rhombohedral Zr2Nb3W (R-3m); r²SCAN; hull distance: 54 meV atom⁻¹; cohesive energy of the solid: 6.42 eV atom⁻¹; N(EF): 1.53 per eV per atom; γ_bare: 21.72 mJ/(mol K²); ρ: 9.06 g/cc; formation energy per atom including spin-orbit coupling: 0.024 eV atom⁻¹